Calculated properties

* VK2Se2S (P-1): r2SCAN+rVV10 mean atomic volume 29.0 Å^3/atom
* TaSrO3 (Imma): DFT-r2SCAN mean atomic volume 13.1 Å^3/atom
* CsK2P (P63mc): r2SCAN+rVV10 mean atomic volume 37.6 Å^3/atom
* Rh2MgSr3O9 (P-3m1): DFT-r2SCAN mean atomic volume 12.1 Å^3/atom